First-principles data

tetragonal MgHg₂CdTe₄ (#121), Li incorporated on the Mg sublattice, in the growth that favours it most
functional: r²SCAN+rVV10 with HSE06 band edges
ΔE_f(q = +1) with the Fermi energy at the VBM: 0.86 eV
ΔE_f(q = 0) with the Fermi energy at the VBM: 0.82 eV
ΔE_f(q = -1) with the Fermi energy at the VBM: 0.85 eV

monoclinic Cu₂Ga₂Te₃S (#5), S vacancy, in the growth that favours it most
functional: r²SCAN+rVV10 with HSE06 band edges
remark: further charges may be stable
ΔE_f(q = -2) with the Fermi energy at the VBM: 3.45 eV

defect chalcopyrite ZnGa2Se4 (I-4), Al on Zn's site, in the growth that favours it most
functional: r²SCAN with HSE06 band edges
ΔE_f(q = +1) with the Fermi energy at the VBM: -1.31 eV
ΔE_f(q = 0) with the Fermi energy at the VBM: 1.18 eV
ΔE_f(q = -1) with the Fermi energy at the VBM: 3.97 eV

CuHg2BS4 (I-4), interstitial H, in the growth that favours it most
functional: r²SCAN with HSE06 band edges
ΔE_f(q = +1) with the Fermi energy at the VBM: 0.48 eV
ΔE_f(q = 0) with the Fermi energy at the VBM: 1.73 eV
ΔE_f(q = -1) with the Fermi energy at the VBM: 3.04 eV

Sr4SeS3 (C2/m), Sr vacancy, site 4i at 0.37 0 0.13, in the growth that favours it most
functional: r²SCAN+rVV10 with HSE06 band edges
ΔE_f(q = -2) with the Fermi energy at the VBM: 4.64 eV

Cu2CdGeSeS3 (Cm), Cu vacancy, in the growth that favours it most
functional: r²SCAN with HSE06 band edges
ΔE_f(q = 0) with the Fermi energy at the VBM: 0.87 eV
ΔE_f(q = -1) with the Fermi energy at the VBM: 0.93 eV

rock-salt PbSe (Fm-3m), Tl on Pb's site, in the growth that favours it most
functional: r²SCAN+rVV10 with HSE06 band edges
ΔE_f(q = 0) with the Fermi energy at the VBM: 0.18 eV
ΔE_f(q = -1) with the Fermi energy at the VBM: 0.18 eV

monoclinic Ga₄SnS₇ (#7), H at an interstitial site, in the growth that favours it most
functional: r²SCAN with HSE06 band edges
ΔE_f(q = +1) with the Fermi energy at the VBM: -0.31 eV
ΔE_f(q = -1) with the Fermi energy at the VBM: 3.66 eV

monoclinic C₂H₁₀N₂O₆P₂Zn₂ (#14), S incorporated on the O sublattice, site 4e at 0.01 0.67 0.5, in equilibrium with the phases into which the crystal would decompose
functional: r²SCAN+rVV10 with HSE06 band edges
ΔE_f(q = +1) with the Fermi energy at the VBM: 1.79 eV
ΔE_f(q = 0) with the Fermi energy at the VBM: 2.92 eV
ΔE_f(q = -1) with the Fermi energy at the VBM: 8.81 eV
ΔE_f(q = -2) with the Fermi energy at the VBM: 13.68 eV

orthorhombic Ba₂CaBi₂ (#36), interstitial Ca, in the growth that favours it most
functional: r²SCAN+rVV10 with HSE06 band edges
remark: further charges may be stable
ΔE_f(q = +2) with the Fermi energy at the VBM: -1.36 eV
ΔE_f(q = +1) with the Fermi energy at the VBM: -0.09 eV
ΔE_f(q = 0) with the Fermi energy at the VBM: 1.26 eV

orthorhombic Cs(NH₃)NH₂ (#62), Cs vacancy, in equilibrium with the phases into which the crystal would decompose
functional: r²SCAN with HSE06 band edges
remark: further charges may be stable
ΔE_f(q = 0) with the Fermi energy at the VBM: 2.08 eV
ΔE_f(q = -1) with the Fermi energy at the VBM: 3.73 eV

trigonal SrZn₂As₂ (#164), Sr antisite on the Zn site, in the growth that favours it most
functional: r²SCAN with HSE06 band edges
ΔE_f(q = 0) with the Fermi energy at the VBM: 1.78 eV

monoclinic ZnSnSbAs (#9), H at an interstitial site, in the growth that favours it most
functional: r²SCAN+rVV10 with HSE06 band edges
remark: further charges may be stable
ΔE_f(q = +1) with the Fermi energy at the VBM: 1.41 eV
ΔE_f(q = -1) with the Fermi energy at the VBM: 2.27 eV

tetragonal ordered Ga₀.₅Al₀.₅N (#122), O incorporated on the N sublattice, in the growth that favours it most
functional: r²SCAN with HSE06 band edges
remark: further charges may be stable
ΔE_f(q = +1) with the Fermi energy at the VBM: -1.84 eV
ΔE_f(q = -1) with the Fermi energy at the VBM: 6.60 eV

rhombohedral Zn₃In₂Se₆ (#146), interstitial Se, in the growth that favours it most
functional: r²SCAN+rVV10 with HSE06 band edges
ΔE_f(q = -1) with the Fermi energy at the VBM: 4.62 eV
ΔE_f(q = -2) with the Fermi energy at the VBM: 6.48 eV

monoclinic Na₂Ge₃P₃ (#12), S incorporated on the P sublattice, site 4i at 0.25 0 0.8, in the growth that favours it most
functional: r²SCAN with HSE06 band edges
remark: further charges may be stable
ΔE_f(q = +1) with the Fermi energy at the VBM: 0.24 eV

orthorhombic Sr₂BN₂F (#62), N antisite on the B site, in the growth that favours it most
functional: r²SCAN with HSE06 band edges
ΔE_f(q = +1) with the Fermi energy at the VBM: 0.28 eV
ΔE_f(q = -1) with the Fermi energy at the VBM: 4.67 eV
ΔE_f(q = -2) with the Fermi energy at the VBM: 8.44 eV

beta-potassium carbonate (#15), Li at an interstitial site, in the growth that favours it most
functional: r²SCAN with HSE06 band edges
remark: further charges may be stable
ΔE_f(q = +1) with the Fermi energy at the VBM: -2.27 eV
ΔE_f(q = 0) with the Fermi energy at the VBM: 2.71 eV

monoclinic Ag₂CdSnSe₃S (#8), Sn vacancy, in the growth that favours it most
functional: r²SCAN+rVV10 with HSE06 band edges
ΔE_f(q = +2) with the Fermi energy at the VBM: 1.76 eV
ΔE_f(q = +1) with the Fermi energy at the VBM: 2.03 eV
ΔE_f(q = 0) with the Fermi energy at the VBM: 2.69 eV
ΔE_f(q = -1) with the Fermi energy at the VBM: 3.79 eV
ΔE_f(q = -2) with the Fermi energy at the VBM: 4.43 eV

RbGe3As3 (Pnma), C on As's site, site 4c at 0.04 0.25 0.87, in the growth that favours it most
functional: r²SCAN+rVV10 with HSE06 band edges
ΔE_f(q = 0) with the Fermi energy at the VBM: 2.96 eV
ΔE_f(q = -1) with the Fermi energy at the VBM: 3.02 eV

Li2CaGeO4 (I-42m), interstitial H, in the growth that favours it most
functional: r²SCAN with HSE06 band edges
ΔE_f(q = +1) with the Fermi energy at the VBM: -1.53 eV
ΔE_f(q = -1) with the Fermi energy at the VBM: 7.11 eV

orthorhombic RbCdCl₃ (rubidium cadmium chloride) (#62), interstitial Cl, in the growth that favours it most
functional: r²SCAN+rVV10 with HSE06 band edges
ΔE_f(q = +1) with the Fermi energy at the VBM: 0.67 eV
ΔE_f(q = 0) with the Fermi energy at the VBM: 2.52 eV
ΔE_f(q = -1) with the Fermi energy at the VBM: 4.69 eV

rhombohedral ordered Ba₀.₅Sr₀.₅O (#166), interstitial Sr, in the growth that favours it most
functional: r²SCAN with HSE06 band edges
remark: further charges may be stable
ΔE_f(q = 0) with the Fermi energy at the VBM: 5.57 eV

Pb2ZrTiO6 (R3m), Ta on Pb's site, site 3a at 0 0 0, in the growth that favours it most
functional: r²SCAN with HSE06 band edges
remark: further charges may be stable
ΔE_f(q = +3) with the Fermi energy at the VBM: -3.27 eV
ΔE_f(q = +2) with the Fermi energy at the VBM: -0.09 eV
ΔE_f(q = +1) with the Fermi energy at the VBM: 3.21 eV

Mg3Sb2 (P-3m1), C on Sb's site, in the growth that favours it most
functional: r²SCAN+rVV10 with HSE06 band edges
ΔE_f(q = 0) with the Fermi energy at the VBM: 1.93 eV
ΔE_f(q = -1) with the Fermi energy at the VBM: 1.94 eV

monoclinic Pb₂O₃ (lead sesquioxide) (#14), C incorporated on the O sublattice, site 4e at 0.06 0.07 0.36, in equilibrium with the phases into which the crystal would decompose
functional: r²SCAN with HSE06 band edges
remark: further charges may be stable
ΔE_f(q = +4) with the Fermi energy at the VBM: 6.31 eV
ΔE_f(q = +3) with the Fermi energy at the VBM: 6.72 eV
ΔE_f(q = +2) with the Fermi energy at the VBM: 7.30 eV
ΔE_f(q = 0) with the Fermi energy at the VBM: 9.61 eV
ΔE_f(q = -1) with the Fermi energy at the VBM: 10.78 eV
ΔE_f(q = -2) with the Fermi energy at the VBM: 12.05 eV

orthorhombic Mg₂VN₃ (#36), vanadium vacancy, in the growth that favours it most
functional: r²SCAN with HSE06 band edges
remark: further charges may be stable
ΔE_f(q = +3) with the Fermi energy at the VBM: 3.29 eV
ΔE_f(q = +2) with the Fermi energy at the VBM: 4.06 eV
ΔE_f(q = +1) with the Fermi energy at the VBM: 4.49 eV
ΔE_f(q = 0) with the Fermi energy at the VBM: 6.59 eV
ΔE_f(q = -1) with the Fermi energy at the VBM: 9.39 eV
ΔE_f(q = -2) with the Fermi energy at the VBM: 12.63 eV

alpha-cuprous aluminum tetrachloride, interstitial Cl, in the growth that favours it most
functional: r²SCAN with HSE06 band edges
remark: further charges may be stable
ΔE_f(q = 0) with the Fermi energy at the VBM: 1.07 eV
ΔE_f(q = -1) with the Fermi energy at the VBM: 3.16 eV

tetragonal AgCd₂AlTe₄ (#121), Al vacancy, in the growth that favours it most
functional: r²SCAN+rVV10 with HSE06 band edges
ΔE_f(q = +3) with the Fermi energy at the VBM: 1.83 eV
ΔE_f(q = +2) with the Fermi energy at the VBM: 1.80 eV
ΔE_f(q = 0) with the Fermi energy at the VBM: 1.85 eV
ΔE_f(q = -1) with the Fermi energy at the VBM: 2.53 eV
ΔE_f(q = -2) with the Fermi energy at the VBM: 3.38 eV
ΔE_f(q = -3) with the Fermi energy at the VBM: 4.71 eV

trigonal Sm₂O₂(CN₂) (#164), S incorporated on the N sublattice, in the growth that favours it most
functional: r²SCAN with HSE06 band edges
remark: further charges may be stable
ΔE_f(q = +1) with the Fermi energy at the VBM: 1.64 eV
ΔE_f(q = 0) with the Fermi energy at the VBM: 4.55 eV
ΔE_f(q = -1) with the Fermi energy at the VBM: 7.52 eV

trigonal Ca₂MgO₃ (#164), interstitial O, in the growth that favours it most
functional: r²SCAN with HSE06 band edges
remark: further charges may be stable
ΔE_f(q = +1) with the Fermi energy at the VBM: 1.61 eV
ΔE_f(q = 0) with the Fermi energy at the VBM: 2.52 eV
ΔE_f(q = -1) with the Fermi energy at the VBM: 6.12 eV
ΔE_f(q = -2) with the Fermi energy at the VBM: 9.56 eV

monoclinic MgZn₂Te₃ (#9), H at an interstitial site, in the growth that favours it most
functional: r²SCAN+rVV10 with HSE06 band edges
ΔE_f(q = +1) with the Fermi energy at the VBM: 1.00 eV
ΔE_f(q = 0) with the Fermi energy at the VBM: 2.61 eV
ΔE_f(q = -1) with the Fermi energy at the VBM: 3.11 eV